Computed values

r2SCAN+rVV10 gives C6H10Cl6O2 (P21/c) an elastic tensor component C46 of -0.5 GPa.

r2SCAN predicts that NiAlSi (Pnma) has an elastic tensor component C44 of 78.4 GPa, an elastic tensor component C55 of 72.5 GPa and an elastic tensor component C66 of 50.3 GPa.